First-principles data

| crystal | symmetry | method | remark | result |
|---|---|---|---|---|
| SrCoZn2Ga | No. 123 | r2SCAN | - | net moment per formula unit 0.00 μB |
| Gd2AgZn | P4/mmm | BEEF-vdW | another spin order may be lower | magnetic moment 14.64 μB/formula unit |
| Ir2GaAs | No. 31 | r²SCAN+rVV10 | - | magnetic moment 0.00 μB/formula unit |
| Cs2Sc5MgIr8Ge2 | No. 139 | r²SCAN+rVV10 | - | net magnetic moment 0.00 μB/formula unit |
| RbMn2I3Br2 | No. 5 | r2SCAN | - | magnetic moment per formula unit 0.00 μB |
| ThNiSi | No. 194 | r2SCAN | - | magnetic moment 0.00 μB/formula unit |
| BiNiO3 | No. 62 | r2SCAN | - | total magnetic moment 0.00 μB per formula unit |
| Sr2CuO2Cl2 | No. 139 | r2SCAN | - | total spin moment 0.00 μB/formula unit |